Pd3Ag3Sn2 in P-6m2; r2SCAN+rVV10; unit cell volume (8 atoms) 135.6 Å³; volume per atom 16.95 Å³
Bi2WO6 in Cmce; r2SCAN meta-GGA; volume of the conventional unit cell (36 atoms) 485.8 Å³
filled skutterudite ThPt4Ge12; r2SCAN meta-GGA; cell volume (34 atoms) 642.3 Å³
BaCa3Zn4Sn4 in Cm; DFT (PBEsol); unit cell volume 588.6 Å³; number of formula units Z 2
SnGe in #186; DFT (PBEsol); unit cell volume 115.0 Å³; number of formula units Z 2
chalcopyrite CdSiAs2; r2SCAN meta-GGA; unit-cell volume (Z = 4) 382.6 Å³
K2Pt2In in #71; r2SCAN+rVV10; volume of the conventional unit cell (Z = 2) 258.9 Å³
Heusler Pd2HfAl in Fm-3m; r2SCAN meta-GGA; unit-cell volume (Z = 4) 260.5 Å³
SnOS in P-1; r2SCAN+rVV10; cell volume (72 atoms) 1261 Å³; volume per atom 17.52 Å³
Sr3Mg2As4 in C2/m; r2SCAN meta-GGA; conventional cell volume (Z = 2) 478.9 Å³
Li2HgSnS2Te2 in #42; r2SCAN meta-GGA; volume of the unit cell 881.0 Å³; number of formula units Z 4
Li2PtGa in F-43m; DFT-LDA; unit cell volume 209.6 Å³; number of formula units Z 4
Al8Sn5N8 in P3m1; r2SCAN meta-GGA; unit-cell volume (Z = 2) 599.3 Å³; volume per atom 14.27 Å³
NbRu4Al3 in Cmmm; PET-MAD-S 1.6 (machine-learned potential); conventional cell volume (16 atoms) 223.2 Å³; volume per atom 13.95 Å³
ReFePd in P3m1; r2SCAN meta-GGA (remark: not the ground state; doubtful); unit cell volume (3 atoms) 40.03 Å³
La7CoPt4 in #8; r2SCAN meta-GGA; cell volume V (Z = 2) 691.0 Å³
SnGe2Si3N8 in #5; r2SCAN meta-GGA; cell volume V 307.6 Å³; number of atoms in the cell 28; volume per atom 10.99 Å³
BiGaO3 in #54; HSE06 hybrid DFT; volume of the conventional unit cell (20 atoms) 280.4 Å³; volume per atom 14.02 Å³
Sc2InAlO6 in #146; DFT-LDA; cell volume V (hexagonal axes) 321.1 Å³; number of atoms in the cell 30; volume per atom 10.70 Å³
Ba3SrHf2S8 in #5; DFT (PBEsol); cell volume V (28 atoms) 812.8 Å³; volume per atom 29.03 Å³
V4Ru6ZnIn in #139; DFT (PBEsol); volume of the unit cell (24 atoms) 328.5 Å³
Cd5S3Se2 in #166; DFT (PBE); unit cell volume (hexagonal axes) 658.9 Å³; number of formula units Z 3
MoGaB in #51; r2SCAN meta-GGA; cell volume (6 atoms) 77.70 Å³
ZnSiN2 in #160; DFT (PBEsol); unit cell volume (hexagonal axes) 125.6 Å³; number of formula units Z 3
MgP in #139; DFT (PBEsol); unit cell volume (Z = 4) 192.7 Å³
ScSbLa2O6 in R3; DFT (PBEsol); cell volume V (hexagonal axes, Z = 6) 850.0 Å³
Zr3Mo2N5 in #166; PET-MAD-S 1.6 (machine-learned potential); unit cell volume (hexagonal axes) 339.1 Å³; number of atoms in the cell 30
TaMnIrAl in #216; BLYP; volume of the conventional unit cell (Z = 4) 237.9 Å³; volume per atom 14.87 Å³
hexagonal La2O3 in #164; MACE-MPA-0+D3(BJ) (machine-learned potential); cell volume V (Z = 1) 80.51 Å³
NbPd2Cu2 in #12; r2SCAN meta-GGA; conventional cell volume 140.7 Å³; number of atoms in the cell 10
MoRh2Al3 in #123; r2SCAN meta-GGA; unit cell volume (6 atoms) 83.01 Å³
Ru2ZrGe in #225; r2SCAN+rVV10; unit cell volume (16 atoms) 241.8 Å³